Calculations on PtRh$_3$ (Cmmm, #65) with rev-vdW-DF2 yield a unit cell volume (8 atoms) of 114.8 Å³.
With r²SCAN, we obtain for BaNi2Ga9 (P6/mmm) a volume of the unit cell (12 atoms) of 215.9 Å³.
Calculations on Pt10As3Te17 (P-1) with r²SCAN yield a volume of the conventional unit cell of 1491 Å³ and a number of formula units Z of 2.
With r²SCAN, we obtain for SrRb$_2$GeO$_4$ (Pc, #7) a unit-cell volume of 330.9 Å³, a number of atoms in the cell of 16 and a volume per atom of 20.68 Å³.